Calculated properties

We ran HSE06 hybrid DFT on BaRa3Pd2O6 (C2, no. 5) and found that its volume of the conventional unit cell is 440.5 Å³ and its number of atoms in the cell is 24.

When CuNbO3F (P-1) is calculated with r2SCAN meta-GGA, the unit cell volume is 149.9 Å³, the number of atoms in the cell is 12 and the volume per atom is 12.49 Å³.

When KTlSe (P2_1/m, no. 11) is calculated with HSE06 hybrid DFT, the conventional cell volume is 215.6 Å³, the number of formula units Z is 2 and the volume per atom is 35.94 Å³.

We ran r2SCAN meta-GGA on SmNiSi3 (Cmmm, no. 65) and found that its unit cell volume (Z = 4) is 335.2 Å³.